Simulation summary

formula; symmetry; system; functional; result
C1 F2 Y2; P-3m1; -; DFT-r2SCAN; "phonon entropy at 50 K 5.5 J/(mol K); phonon entropy at 100 K 27.0 J/(mol K); phonon entropy at 200 K 76.0 J/(mol K); phonon entropy at 298 K 115.5 J/(mol K); phonon entropy at 600 K 195.5 J/(mol K); phonon entropy at 1000 K 257.5 J/(mol K)"
Ba3 La1 O9 Pt2; C2/c; -; DFT-r2SCAN; "energy above the convex hull 1 meV atom⁻¹; cohesive energy per atom 5.32 eV atom⁻¹; D(E_F) 0.40 per eV per atom; bare Sommerfeld coefficient 14.2 mJ/(mol K²); ρ 7.62 g/cc; DFT+SOC formation energy -2.214 eV atom⁻¹"
Au4 Bi3 Ga2; C2/m; -; DFT-r2SCAN; "energy above the convex hull 71 meV atom⁻¹; cohesive energy per atom 2.95 eV atom⁻¹; D(E_F) 0.41 per eV per atom; bare Sommerfeld coefficient 8.64 mJ/(mol K²); ρ 12.7 g/cc; DFT+SOC formation energy -0.015 eV atom⁻¹"
Al2 Co1 Cr1 Pt2 Ti2; Pmmm; uniaxial strain ε = -0.75% along [100]; PBEsol+DMFT; γ 16.160 mJ/(mol K²)